compound & space group & theory & result \\
\hline
Li8Mn3GeO9 & P31m & r2SCAN+U & unit cell volume 225.1 Å³; number of formula units Z 1 \\
As3 Ga1 In4 Sb2 & Cm & PET-OMAD-S+D3(BJ) (machine-learned potential) & unit cell volume (20 atoms) 567.6 Å³ \\